Calculated properties

[r²SCAN with HSE06 band edges] magnesium zinc nitride MgZn2N2 [P-3m1, No. 164], Zn on the N site, host decomposition products as atomic reservoirs (remark: further charges may be stable): formation energy at the VBM for charge state +3 = 0.81 eV, formation energy at the VBM for charge state +2 = 1.90 eV, formation energy at the VBM for charge state +1 = 3.17 eV
[r²SCAN with HSE06 band edges] strontium zinc palladium oxide Sr2ZnPdO5 [Cmc2_1, No. 36], Zn monovacancy, host decomposition products as atomic reservoirs: formation energy at the VBM for charge state +2 = 1.45 eV, formation energy at the VBM for charge state +1 = 1.77 eV, formation energy at the VBM for charge state 0 = 2.59 eV, formation energy at the VBM for charge state -1 = 3.50 eV, formation energy at the VBM for charge state -2 = 5.25 eV
[r²SCAN+rVV10 with HSE06 band edges] BaB2Se4 [Cccm, No. 66], Se on the B site, growth conditions giving the lowest defect formation energy: formation energy at the VBM for charge state +3 = 1.06 eV
[r²SCAN with HSE06 band edges] DyBi2O4I [P4/mmm], Te on I's site, in the growth that favours it most: formation energy at the VBM for charge state +3 = 0.27 eV, formation energy at the VBM for charge state +2 = 0.24 eV, formation energy at the VBM for charge state +1 = 0.01 eV, formation energy at the VBM for charge state 0 = 0.32 eV, formation energy at the VBM for charge state -1 = 1.50 eV
[r²SCAN with HSE06 band edges] ABW-type RbAlSiO4, H in an interstitial position, growth conditions giving the lowest defect formation energy: formation energy at the VBM for charge state +1 = -1.47 eV, formation energy at the VBM for charge state 0 = 3.04 eV, formation energy at the VBM for charge state -1 = 6.54 eV
[r²SCAN with HSE06 band edges] lead titanium oxide PbTi3O7 [P2_1/m, No. 11], H in an interstitial position, growth conditions giving the lowest defect formation energy (remark: further charges may be stable): formation energy at the VBM for charge state +1 = -1.25 eV, formation energy at the VBM for charge state -1 = 4.70 eV
[r²SCAN with HSE06 band edges] ScAl7N8 [Cm], Cr on Sc's site, in the growth that favours it most: formation energy at the VBM for charge state +3 = -4.12 eV, formation energy at the VBM for charge state +2 = -3.67 eV, formation energy at the VBM for charge state +1 = -2.74 eV, formation energy at the VBM for charge state 0 = 0.45 eV, formation energy at the VBM for charge state -1 = 4.60 eV, formation energy at the VBM for charge state -2 = 9.78 eV
[r²SCAN with HSE06 band edges] sodium copper zirconium sulfide Na2Cu2ZrS4 [C2/m, No. 12], Cu on the Zr site, growth conditions giving the lowest defect formation energy: formation energy at the VBM for charge state -1 = 2.51 eV, formation energy at the VBM for charge state -3 = 2.93 eV
[r²SCAN with HSE06 band edges] rhodium(III) fluoride [R-3c, No. 167], Rh monovacancy, growth conditions giving the lowest defect formation energy: formation energy at the VBM for charge state +1 = 0.18 eV, formation energy at the VBM for charge state -1 = 2.90 eV, formation energy at the VBM for charge state -2 = 5.08 eV, formation energy at the VBM for charge state -3 = 7.65 eV
[r²SCAN+rVV10 with HSE06 band edges] ordered Cd0.5Zn0.5Se [Pmn2_1, No. 31], Pm incorporated on the Cd sublattice, growth conditions giving the lowest defect formation energy: formation energy at the VBM for charge state +1 = -0.14 eV, formation energy at the VBM for charge state 0 = 1.69 eV
[r²SCAN with HSE06 band edges] langasite-type Ca3Al3NbSi2O14, Ti incorporated on the Al sublattice, growth conditions giving the lowest defect formation energy: formation energy at the VBM for charge state +1 = -3.46 eV, formation energy at the VBM for charge state -1 = 5.86 eV
[r²SCAN+rVV10 with HSE06 band edges] ScSbTe3 [Pnma], Mg on Sc's site, in the growth that favours it most: formation energy at the VBM for charge state +1 = 0.98 eV, formation energy at the VBM for charge state 0 = 0.78 eV, formation energy at the VBM for charge state -1 = 0.79 eV
[r²SCAN with HSE06 band edges] La4Si2O7S3 [I4_1/amd, No. 141], vanadium incorporated on the La sublattice, lattice site 16h, frac. coords 0 0.01 0.34, in the growth limit where the defect forms most readily (remark: further charges may be stable): formation energy at the VBM for charge state 0 = 1.88 eV, formation energy at the VBM for charge state -1 = 3.41 eV, formation energy at the VBM for charge state -2 = 7.06 eV, formation energy at the VBM for charge state -3 = 10.66 eV
[r²SCAN with HSE06 band edges] wurtzite AlAs [P63mc], As on Al's site, in the growth that favours it most (remark: further charges may be stable): formation energy at the VBM for charge state +2 = 0.04 eV, formation energy at the VBM for charge state +1 = 0.50 eV, formation energy at the VBM for charge state 0 = 1.44 eV, formation energy at the VBM for charge state -1 = 3.60 eV, formation energy at the VBM for charge state -2 = 5.76 eV
[r²SCAN+rVV10 with HSE06 band edges] CdGaSbSe [R3m, No. 160], F incorporated on the Se sublattice, growth conditions giving the lowest defect formation energy: formation energy at the VBM for charge state +1 = 0.80 eV, formation energy at the VBM for charge state 0 = 1.65 eV, formation energy at the VBM for charge state -1 = 2.11 eV, formation energy at the VBM for charge state -2 = 3.81 eV
[r²SCAN with HSE06 band edges] yttrium tin fluoride YSnF7 [P2_1/c, No. 14], Sb incorporated on the Sn sublattice, growth conditions giving the lowest defect formation energy: formation energy at the VBM for charge state +1 = -4.41 eV, formation energy at the VBM for charge state -1 = 6.00 eV
[r²SCAN with HSE06 band edges] Ba2LaSbO6 [R-3, No. 148], K incorporated on the Ba sublattice, growth conditions giving the lowest defect formation energy: formation energy at the VBM for charge state +1 = 0.77 eV, formation energy at the VBM for charge state 0 = 1.15 eV, formation energy at the VBM for charge state -1 = 2.03 eV
[r²SCAN+rVV10 with HSE06 band edges] SiSeS [C2/m, No. 12], F incorporated on the S sublattice, growth conditions giving the lowest defect formation energy: formation energy at the VBM for charge state +1 = 0.59 eV, formation energy at the VBM for charge state 0 = 1.73 eV, formation energy at the VBM for charge state -1 = 3.82 eV
[r²SCAN+rVV10 with HSE06 band edges] hafnium(IV) sulfide [R-3m, No. 166], Ta incorporated on the Hf sublattice, growth conditions giving the lowest defect formation energy (remark: further charges may be stable): formation energy at the VBM for charge state +1 = -0.67 eV, formation energy at the VBM for charge state -1 = 2.61 eV
[r²SCAN with HSE06 band edges] H-type lanthanum pyrosilicate [P-1, No. 2], Al incorporated on the Si sublattice, 2i site at (0.16, 0.19, 0.41), under the growth conditions most favorable for the defect: formation energy at the VBM for charge state +1 = 1.31 eV, formation energy at the VBM for charge state 0 = 1.71 eV, formation energy at the VBM for charge state -1 = 3.10 eV
[r²SCAN+rVV10 with HSE06 band edges] wurtzite InAs [P63mc], Zn on In's site, in the growth that favours it most: formation energy at the VBM for charge state 0 = 0.52 eV, formation energy at the VBM for charge state -1 = 0.56 eV
[r²SCAN+rVV10 with HSE06 band edges] cesium copper sulfide CsCuS4 [P2_12_12_1, No. 19], N incorporated on the S sublattice, 4a (0.15, 0.36, 0.85), allowed μ_i giving the lowest defect ΔH_f: formation energy at the VBM for charge state +1 = 1.83 eV, formation energy at the VBM for charge state 0 = 2.53 eV, formation energy at the VBM for charge state -1 = 4.17 eV
[r²SCAN with HSE06 band edges] ScO2 [C2/m], interstitial H, in equilibrium with the phases into which the crystal would decompose: formation energy at the VBM for charge state +1 = -0.18 eV, formation energy at the VBM for charge state -1 = 6.46 eV
[r²SCAN+rVV10 with HSE06 band edges] rock-salt lead monotelluride, H in an interstitial position, growth conditions giving the lowest defect formation energy: formation energy at the VBM for charge state +1 = 1.23 eV, formation energy at the VBM for charge state 0 = 2.36 eV, formation energy at the VBM for charge state -1 = 2.73 eV
[r²SCAN with HSE06 band edges] potassium gold sulfide KAuS5 [Ibam, No. 72], P incorporated on the S sublattice, Wyckoff position 16k (0.21, 0.18, 0.11), at the defect's most favourable chemical potential limit: formation energy at the VBM for charge state +1 = 1.48 eV, formation energy at the VBM for charge state 0 = 2.30 eV, formation energy at the VBM for charge state -1 = 3.87 eV
[r²SCAN with HSE06 band edges] titanium tin oxide Ti3Sn7O20 [Cmmm, No. 65], Al incorporated on the Sn sublattice, 2c position, (x, y, z) = (0.5, 0, 0.5), growth chemical potentials minimizing the defect's E_form (remark: further charges may be stable): formation energy at the VBM for charge state -1 = 2.50 eV
[r²SCAN+rVV10 with HSE06 band edges] Sr2TbAlSe5 [Cmc21], Er on Tb's site, in the growth that favours it most: formation energy at the VBM for charge state +2 = 0.71 eV, formation energy at the VBM for charge state +1 = 0.01 eV, formation energy at the VBM for charge state 0 = 0.01 eV
[r²SCAN with HSE06 band edges] strontium phosphide SrP2 [P2_1/c, No. 14], Si incorporated on the P sublattice, Wyckoff site 4e at 0.43, 0.6, 0.28, growth conditions giving the lowest defect formation energy: formation energy at the VBM for charge state -1 = 2.34 eV
[r²SCAN+rVV10 with HSE06 band edges] hafnium triselenide [P2_1/m, No. 11], Se monovacancy, Wyckoff site 2e at 0.61, 0.25, 0.83, growth conditions giving the lowest defect formation energy: formation energy at the VBM for charge state 0 = 0.63 eV
[r²SCAN+rVV10 with HSE06 band edges] HgCd2Se2S [Cmc21], In on Cd's site, in the growth that favours it most: formation energy at the VBM for charge state +1 = -0.94 eV, formation energy at the VBM for charge state 0 = 0.25 eV
[r²SCAN+rVV10 with HSE06 band edges] Ba2InSbSe5 [Cmc21], Cr on In's site, in the growth that favours it most (remark: further charges may be stable; By its imaginary polar vibration the perfect crystal would distort at 0 K, and these numbers are for the undistorted form): formation energy at the VBM for charge state +3 = 1.04 eV, formation energy at the VBM for charge state +2 = 0.60 eV, formation energy at the VBM for charge state +1 = 0.51 eV, formation energy at the VBM for charge state 0 = 1.00 eV, formation energy at the VBM for charge state -1 = 1.71 eV, formation energy at the VBM for charge state -2 = 3.00 eV
[r²SCAN with HSE06 band edges] Cu3In2GaSe6 [C2], Cu on In's site, site 2a at 0 0.5 0, in the growth that favours it most (remark: further charges may be stable): formation energy at the VBM for charge state -1 = 1.36 eV, formation energy at the VBM for charge state -2 = 1.80 eV